{"compound": "CuCd2GaTe4", "space_group": "I-42m, no. 121", "method": "PBEsol", "unit cell volume (16 atoms) [Å³]": 482.6}
{"compound": "Li2CdMg", "space_group": "F-43m, no. 216", "method": "r2SCAN", "unit cell volume [Å³]": 308.2, "number of formula units Z": 4}
{"compound": "Sr2LuAsO6", "space_group": "C2/m", "method": "MACE-MPA-0 (machine-learned potential)", "unit cell volume (20 atoms) [Å³]": 257.6}
{"compound": "Sr3Fe2SnO9", "space_group": "P-3m1, no. 164", "method": "PBEsol", "unit cell volume [Å³]": 176.3, "number of formula units Z": 1}